Calculated properties

* Cu2Ti3W(PO4)6 in P1: r2SCAN+U average atomic basin volume of copper from Bader analysis 16.6 Å³, average atomic basin volume of titanium from Bader analysis 6.8 Å³, average atomic basin volume of tungsten from Bader analysis 11.1 Å³, average atomic basin volume of phosphorus from Bader analysis 2.8 Å³, average atomic basin volume of oxygen from Bader analysis 15.6 Å³
* Fr2La6N2Te7 in C2/m: r2SCAN+rVV10 average atomic basin volume of francium from Bader analysis 47.3 Å³, average atomic basin volume of lanthanum from Bader analysis 23.3 Å³, average atomic basin volume of nitrogen from Bader analysis 17.2 Å³, average atomic basin volume of tellurium from Bader analysis 52.9 Å³
* V3MoRh4 in Pmma: r2SCAN average atomic basin volume of vanadium from Bader analysis 9.9 Å³, average atomic basin volume of molybdenum from Bader analysis 13.8 Å³, average atomic basin volume of rhodium from Bader analysis 16.7 Å³
* SrSnTeO6 in P-31c: r2SCAN average atomic basin volume of strontium from Bader analysis 17.9 Å³, average atomic basin volume of tin from Bader analysis 10.1 Å³, average atomic basin volume of tellurium from Bader analysis 8.6 Å³, average atomic basin volume of oxygen from Bader analysis 15.8 Å³
* SrTl3 in Pm-3m: r2SCAN average atomic basin volume of strontium from Bader analysis 20.3 Å³, average atomic basin volume of thallium from Bader analysis 33.6 Å³
* NpSe4Cl6 in P-1: r2SCAN+rVV10 average atomic basin volume of neptunium from Bader analysis 18.2 Å³, average atomic basin volume of selenium from Bader analysis 26.2 Å³, average atomic basin volume of chlorine from Bader analysis 31.9 Å³
* CuAg2Au8 in C2/m: r2SCAN average atomic basin volume of copper from Bader analysis 11.6 Å³, average atomic basin volume of silver from Bader analysis 15.4 Å³, average atomic basin volume of gold from Bader analysis 18.1 Å³
* Li3Dy2HoSe6 in C2/m: r2SCAN average atomic basin volume of lithium from Bader analysis 4.1 Å³, average atomic basin volume of dysprosium from Bader analysis 16.1 Å³, average atomic basin volume of holmium from Bader analysis 15.7 Å³, average atomic basin volume of selenium from Bader analysis 36.0 Å³
* Ti5VMn4 in P4/mmm: r2SCAN average atomic basin volume of titanium from Bader analysis 11.5 Å³, average atomic basin volume of vanadium from Bader analysis 17.8 Å³, average atomic basin volume of manganese from Bader analysis 18.1 Å³
* CaPb2P2 in P63/mmc: r2SCAN+rVV10 average atomic basin volume of calcium from Bader analysis 13.8 Å³, average atomic basin volume of lead from Bader analysis 37.2 Å³, average atomic basin volume of phosphorus from Bader analysis 29.8 Å³
* Pd4Pt3P2 in P-1: r2SCAN average atomic basin volume of palladium from Bader analysis 16.0 Å³, average atomic basin volume of platinum from Bader analysis 17.4 Å³, average atomic basin volume of phosphorus from Bader analysis 11.8 Å³
* Tl2AgLuCl6 in P-1: r2SCAN+rVV10 average atomic basin volume of thallium from Bader analysis 32.2 Å³, average atomic basin volume of silver from Bader analysis 18.6 Å³, average atomic basin volume of lutetium from Bader analysis 13.0 Å³, average atomic basin volume of chlorine from Bader analysis 29.4 Å³